{"formula": "In7Te", "sg": "Fm-3m", "xc": "r²SCAN+rVV10", "density [g/cm³]": 7.06, "energy above competing phases [meV/atom]": 90, "cohesive energy [eV/atom]": 2.64, "states at Fermi level [per eV per atom]": 0.38}
{"formula": "tetragonal SrLa3V4O16", "sg": "#115", "xc": "r2SCAN", "density [g/cm³]": 4.35}
{"formula": "orthorhombic BaZnCl4", "sg": "#60", "xc": "r²SCAN+rVV10", "density [g/cm³]": 3.42, "energy above competing phases [meV/atom]": -2, "cohesive energy [eV/atom]": 3.76}
{"formula": "rhombohedral Sn4P3", "sg": "#166", "xc": "r²SCAN+rVV10", "density [g/cm³]": 5.87, "energy above competing phases [meV/atom]": 7, "cohesive energy [eV/atom]": 3.55, "states at Fermi level [per eV per atom]": 0.23, "measured": "density 5.87 g/cm³ (As3Sn4 type, X-ray diffraction)"}
{"formula": "TiTcGa", "sg": "P-3m1", "xc": "r2SCAN", "density [g/cm³]": 8.07, "energy above competing phases [meV/atom]": 173, "cohesive energy [eV/atom]": 5.01, "states at Fermi level [per eV per atom]": 0.87}
{"formula": "amorphous Si51B31Al18 oxide", "xc": "r²SCAN+rVV10", "remark": "a learned potential made the glass", "density [g/cm³]": 2.158, "Young's modulus [GPa]": 52.179, "mean coordination of the cations": 3.709, "mean bond length [Å]": 1.583, "formation energy [eV/atom]": -2.852}
{"formula": "D0a TiCu3", "xc": "r2SCAN", "density [g/cm³]": 7.86, "energy above competing phases [meV/atom]": 7, "cohesive energy [eV/atom]": 4.19, "states at Fermi level [per eV per atom]": 0.64}
{"formula": "cubic Ag", "sg": "#225", "xc": "r2SCAN", "density [g/cm³]": 10.36, "cohesive energy [eV/atom]": 2.87, "states at Fermi level [per eV per atom]": 0.259, "measured": "density 10.49 g/cm³ (cubic), cohesive energy 284.9 kJ/mol (enthalpy of atomisation)"}
{"formula": "Co2NiGa4", "sg": "I4/mmm", "xc": "r2SCAN", "density [g/cm³]": 8.27, "energy above competing phases [meV/atom]": 59, "cohesive energy [eV/atom]": 3.86, "states at Fermi level [per eV per atom]": 0.43}
{"formula": "glassy Si21.8Y13.9Al1.9O53.1N9.4", "xc": "r²SCAN+rVV10", "remark": "a learned potential made the glass", "density [g/cm³]": 3.62}
{"formula": "cubic Ti4Mn2O", "sg": "#227", "xc": "r2SCAN", "density [g/cm³]": 5.61, "cohesive energy [eV/atom]": 4.93, "states at Fermi level [per eV per atom]": 0.63}
{"formula": "cubic ZnIn5S8", "sg": "#216", "xc": "r2SCAN", "density [g/cm³]": 4.68, "energy above competing phases [meV/atom]": 43, "cohesive energy [eV/atom]": 3.40, "states at Fermi level [per eV per atom]": 0.20}
{"formula": "melt-quenched amorphous Fe-Co-B-Si (20 at.% Co, 16 at.% B and 8 at.% Si, balance Fe)", "xc": "r2SCAN", "remark": "a learned potential made the glass", "density [g/cm³]": 7.335, "mean coordination": 12.1, "mean bond length [Å]": 2.476, "formation energy [eV/atom]": -0.0231}
{"formula": "rhombohedral AuGeAsTe", "sg": "#160", "xc": "r²SCAN+rVV10", "density [g/cm³]": 7.25, "energy above competing phases [meV/atom]": 179, "cohesive energy [eV/atom]": 3.27, "states at Fermi level [per eV per atom]": 0.28}
{"formula": "tetragonal Sc2Mg2Ni", "sg": "#139", "xc": "r²SCAN+rVV10", "density [g/cm³]": 3.29, "energy above competing phases [meV/atom]": -4, "cohesive energy [eV/atom]": 3.61, "states at Fermi level [per eV per atom]": 0.46}
{"formula": "monoclinic VWAs4", "sg": "#12", "xc": "OFR2", "density [g/cm³]": 9.06, "states at Fermi level [per eV per atom]": 0.61}